Computed values

We ran r²SCAN on MgRhTe (space group F-43m) and found that its free-carrier plasma energy without interband screening is 5.11 eV, its lowest plasmon energy is 17.42 eV, its total solar absorptance of an opaque surface is 51 %, its visible light transmittance of a 10 nm film is 59 % and its interband ε$_{2}$ averaged over 800–2500 nm is 5.8.